DFT results

clinopyroxene ZnSiO3 in C2/c, F on O's site, site 8f at 0.12 0.26 0.13, in the growth that favours it most; r²SCAN with HSE06 band edges; defect formation energy at mid-gap -0.03 eV
Ti6PtTe2 in P-62m, neutral Ti vacancy (11-fold site), 27-atom cell; DFT-r2SCAN; electronic density of states near the Fermi level (within about 0.4 eV) 0.817 states/eV per atom
Mg3FeSi2O8 in Pmc21, at 300 K; r²SCAN+U; 50% quantile of the κL-weighted phonon frequency distribution 90 cm^-1; 90% quantile of the κL-weighted phonon frequency distribution 197 cm^-1
o-hafnium dioxide in Pca21, Zr_Hf; DFT-r2SCAN; (0/-) acceptor level above the valence band 4.81 eV
Ta3GeN in Cmcm, As_Ge, 1 in 6; HISS; electronic density of states near the Fermi level (within about 0.4 eV) 0.306 states/eV per atom
Ba2Cu2Se3 in Pnma; DFT-r2SCAN; E_f -1.37 eV per atom
B-terminated aluminium diboride-structured AlB2 (0001)/Al (001) interface; r²SCAN+rVV10; ideal work of separation (W_sep) 2.86 J m-2; work of adhesion (lesser of the work of separation and twice the metal surface energy) 2.39 J m-2; contact angle θ 0 degrees; interface spacing 1.85 angstrom
TaNiZn in Pmma; DFT-r2SCAN; average partial charge on tantalum by Bader partitioning 0.97 e; average partial charge on nickel by Bader partitioning -0.70 e; average partial charge on zinc by Bader partitioning -0.27 e
Tl2LaYSe4 in P2/m; r²SCAN+rVV10; average partial charge on thallium by Bader partitioning 0.57 e; average partial charge on lanthanum by Bader partitioning 1.82 e; average partial charge on yttrium by Bader partitioning 1.96 e; average partial charge on selenium by Bader partitioning -1.23 e
Mg2FeIrO6 in R3; r²SCAN+U; saturation magnetization 0.34 T; spin polarization of the density of states at the Fermi level 100 %
CsBC3BrF9 in P213, (210) surface plane, top layer F (out of CsBF2), then F (out of CF4), CF (out of C2F), F (out of 4 F), F, C, F (out of BF), B (out of BF), CsBr2F2, F, CF, 3 F (out of 4 F), C (out of C2F), CF3 (out of CF4), CsBF2, C2F2, CsBF (out of CsBF2) and CF4, from the bulk band edges; DFT-r2SCAN; valence band maximum below the vacuum level 8.02 eV
C11H9CuN2O6P in P-1; r²SCAN+rVV10 shifted to the HSE06 gap; photon energy at which the direct absorption coefficient reaches 1 μm⁻¹ 4.13 eV; calculated energy difference ΔE (absorption onset minus band gap) 0.50 eV; photon energy at which the direct absorption coefficient reaches 10 μm⁻¹ 4.41 eV; absorption coefficient at 589 nm from direct transitions 0.00 per μm; ideal solar cell efficiency η (thickness L = 0.5 μm, direct absorption) 0.2 %
Cs2Hg15Cd2 in R-3m; DFT-r2SCAN; E_f -0.12 eV per atom
CaPd3Sn2 in C2/m; DFT-r2SCAN; Ca 3d contribution to N(EF) in states per eV per Ca atom 0.34; Pd 4d contribution to N(EF) in states per eV per Pd atom 0.26; Sn 5s contribution to N(EF) in states per eV per Sn atom 0.055; Sn 5p contribution to N(EF) in states per eV per Sn atom 0.63
ScMnRh2 in P4/mmm; DFT-r2SCAN; minimum manganese–rhodium bond distance d_min 2.70 angstrom; minimum scandium–rhodium bond distance d_min 2.70 angstrom
molybdic oxide-II in P21/m, Y_Mo, 1 in 8; DFT (LDA); net spin magnetic moment per cell 3 μB; largest on-site spin moment 1.388 μB
Ba3Sc2O7 in I4/mmm, (103) surface, ending in half a plane of Ba over O; DFT-r2SCAN; surface formation energy 0.95 J m-2
C12H8Ca2O6 in P21/c, (011) surface plane, top layer HO (out of CHO), then H (out of CH), Ca, O, HO, H and O, from the bulk band edges; r²SCAN+rVV10; valence band maximum below the vacuum level 5.86 eV
ThP (100)/OsAs2 (010) interface; r²SCAN+rVV10; minimum atom–atom distance between film and substrate 2.88 angstrom; interface dipole potential -2.01 eV
Ti6RuRh5 in Immm; DFT-r2SCAN; N(EF) 0.84 per eV per atom
orthorhombic silicon diarsenide in Pbam, valence-band holes; r²SCAN + spin-orbit coupling (remark: The undoped crystal's own electrons and holes change the coefficient by 10 μV/K or more up to 10¹⁸ per cm³ at 900 K, and the second set's often at heavier doping and lower temperature too. Those values hang on the gap, and on giving electrons and holes the same relaxation time. r2SCAN usually makes a gap too narrow. HSE06 gives these bands a gap of 1.50 eV); maximum power factor divided by relaxation time at 300 K 5.7 ×10¹⁰ W/(m K² s); maximum power factor divided by relaxation time at 600 K 14 ×10¹⁰ W/(m K² s); maximum power factor divided by relaxation time at 900 K 22 ×10¹⁰ W/(m K² s)
ordered GeTe0.5Se0.5 in R-3m; DFT-r2SCAN; elastic stiffness C11 115 GPa; elastic stiffness C12 20.4 GPa; elastic stiffness C13 34.9 GPa; elastic stiffness C33 98.0 GPa; elastic stiffness C44 63.9 GPa; elastic stiffness C14 21.5 GPa
ordered Cs2RbSb0.5As0.5 in P-6m2; r²SCAN+rVV10 shifted to the HSE06 gap; calculated energy difference ΔE (absorption onset minus band gap) 0.36 eV; photon energy at which the direct absorption coefficient reaches 10 μm⁻¹ 1.52 eV; absorption coefficient at 589 nm from direct transitions 26 per μm; ideal solar cell efficiency η (thickness L = 0.5 μm, direct absorption) 13.0 %
Ho2Al in Pnma, (001) surface plane, top layer Ho, then Al; DFT-r2SCAN; surface relaxation Δz of the outer Ho atoms (relative to the slab center, outward positive) -0.15 angstrom
Au2GeBr6 in C2/c; r²SCAN+rVV10; mean atoms-in-molecules (AIM) basin volume for Au 25.1 Å3; mean atoms-in-molecules (AIM) basin volume for Ge 13.2 Å3; mean atoms-in-molecules (AIM) basin volume for Br 38.0 Å3
C30H38N4O6S2 in P-1; r²SCAN+rVV10; minimum hydrogen–nitrogen bond distance d_min 1.01 angstrom; minimum carbon–hydrogen bond distance d_min 1.08 angstrom; minimum carbon–nitrogen bond distance d_min 1.38 angstrom; nearest-neighbour spacing d(C–C) 1.39 angstrom; minimum oxygen–sulfur bond distance d_min 1.46 angstrom
ZnIn2SnN4 in I-4, +2.25% shear strain between [100] and [001]; DFT-PBEsol; lowest optical phonon frequency at Γ (imaginary shown as negative) 123.9 cm^-1
calcium pyroniobate (Ca2Nb2O7) in C2/m, -1% biaxial strain in the (001) plane; DFT-PBEsol; calculated electronic band gap 4.04 eV [observed: unstrained Ca2Nb2O7 (phase not stated): band gap = 4.3 eV (powder)]
RbHoTe2 in R-3m; DFT-HSE06 (remark: 4f levels left out); calculated electronic band gap 1.97 eV
Ba2NiPo3O12 in R-3m; DFT-r2SCAN; Ba 5d contribution to N(EF) in states per eV per Ba atom 0.011; Ni 3d contribution to N(EF) in states per eV per Ni atom 0.42; Po 6p contribution to N(EF) in states per eV per Po atom 0.008; O 2p contribution to N(EF) in states per eV per O atom 0.092
Zn2MnO4 in P4322, at 600 K; r²SCAN+U; lattice thermal conductivity 5.6 W m-1 K-1; isotopically pure lattice thermal conductivity 5.7 W m-1 K-1; κph with boundary scattering for 100 nm grains 3.4 W m-1 K-1; lattice contribution to the thermal diffusivity 1.5 mm²/s; heat capacity at constant volume (Cv) 3.72 MJ/(m³ K); anharmonic linewidth/frequency (heat-capacity-weighted, %) 4.0
BaLaFeO4 in I4mm, neutral Ba_La, 35-atom cell; PBEsol+DMFT; maximum dynamically screened moment of a d shell in the paramagnetic state 4.529 μB; maximum instantaneous local moment of a d shell 4.579 μB